{"formula": "SrCaAgIn", "sg": "F-43m", "xc": "r²SCAN", "reflectance at a wavelength of 450 nm [%]": 52, "reflectance at a wavelength of 550 nm [%]": 47, "reflectance at a wavelength of 633 nm [%]": 37, "reflectance at a wavelength of 650 nm [%]": 39}
{"formula": "Ti₂Mn₃Fe intermetallic", "sg": "R-3m", "xc": "r²SCAN", "reflectance at a wavelength of 450 nm [%]": 55, "reflectance at a wavelength of 550 nm [%]": 62, "reflectance at a wavelength of 633 nm [%]": 63, "reflectance at a wavelength of 650 nm [%]": 63}
{"formula": "Sr₂CuAg intermetallic", "sg": "Amm2", "xc": "r²SCAN", "reflectance at a wavelength of 450 nm [%]": 54, "reflectance at a wavelength of 550 nm [%]": 62, "reflectance at a wavelength of 633 nm [%]": 66, "reflectance at a wavelength of 650 nm [%]": 65}
{"formula": "WSi", "sg": "P213", "xc": "r²SCAN", "reflectance at a wavelength of 450 nm [%]": 43, "reflectance at a wavelength of 550 nm [%]": 36, "reflectance at a wavelength of 633 nm [%]": 38, "reflectance at a wavelength of 650 nm [%]": 39}